First-principles data

LiAc₂AgO₄ in P4/mmm, #123 by r2SCAN meta-GGA => unit-cell volume 129.1 Å³, number of atoms in the cell 8, volume per atom 16.14 Å³
LaRuGa₂ in Pnma, #62 by r2SCAN meta-GGA => unit-cell volume (16 atoms) 318.1 Å³, volume per atom 19.88 Å³
Li₂CuSn in F4̄3m, #216 by PET-OMat-S (machine-learned potential) => unit-cell volume 249.3 Å³, number of atoms in the cell 16, volume per atom 15.58 Å³
Ta₂Os₄IrGeB₂ in P4/mbm, #127 by r2SCAN meta-GGA => unit-cell volume (Z = 2) 259.8 Å³, volume per atom 12.99 Å³
TaMoS₄ in P6̄m2, #187 by rev-vdW-DF2 => unit-cell volume (Z = 1) 111.6 Å³
MgTa₂B₆ in P6/mmm, #191 by DFT (PBEsol) => unit-cell volume 81.05 Å³, number of formula units Z 1
Mg₂Zr₆Co₅Ru₃ in Pm, #6 by r2SCAN meta-GGA => unit-cell volume 257.5 Å³, number of atoms in the cell 16
SiSn in Pmma by GFN1-xTB (tight binding) => unit-cell volume 107.6 Å³, number of formula units Z 2, volume per atom 26.90 Å³